Computed values

MgCuTeF (P4/nmm)
functional: LDA
unit cell volume: 127.2 Å³
number of atoms in the cell: 8

Cr2Au (I4/mmm)
functional: r2SCAN
remark: doubtful
unit cell volume: 81.30 Å³
number of atoms in the cell: 6
volume per atom: 13.55 Å³